Computed values

compound	symmetry	system	functional	remark	result
LuZnAl	Imma	-	HSE06 hybrid DFT	doubtful: the average over energy may be far from the value at the Fermi level itself, and can even change the other way	density of states within about 0.2 eV of the Fermi level 0.514 states/eV per atom
C2H6CuISe	P21/c	-	r2SCAN+rVV10	-	nearest neighbours (C–H) 1.09 Å; nearest neighbours (C–Se) 1.95 Å; nearest neighbours (Cu–Se) 2.42 Å; nearest neighbours (Cu–I) 2.58 Å
K2DyTmTe4	P2/m	-	r2SCAN+rVV10	-	formation energy -1.64 eV/atom
BaNiZnH6	P-6m2	-	HSE06 hybrid DFT	-	bulk modulus 56 GPa
MgLaZn2In	F222	-	rMS-RPBEl	-	density of states within about 0.4 eV of the Fermi level 0.576 states/eV per atom
AgCu2TaSe4	P-42m	-	r2SCAN+rVV10	-	volume 24.2 Å³/atom
V2Ni3Pt4	C2/m	-	r2SCAN meta-GGA	-	reflectance (450 nm) 71 %; reflectance (550 nm) 74 %; reflectance (633 nm) 72 %; reflectance (650 nm) 70 %
NbMoS3Se	Pm	nanosheet, 2-layer-thick film	rVV10	-	cleavage energy 0.52 J/m2
Y3PS3	R3c	-	r2SCAN meta-GGA	-	density 4.44 g/cm³; cohesive energy 5.71 eV/atom
Hf2NbSb	P4/mmm	-	TPSS	-	theoretical band gap 0.00 eV
MgPtCuAl	F-43m	-	r2SCAN meta-GGA	-	nearest neighbours (Cu–Al) 2.65 Å; nearest neighbours (Mg–Pt) 2.65 Å; nearest neighbours (Pt–Al) 2.65 Å
orthorhombic platinum silicide	-	Pd dopant on a Si site (PdSi), 1/16 substitution	r2SCAN meta-GGA	-	density of states within about 0.4 eV of the Fermi level 0.208 states/eV per atom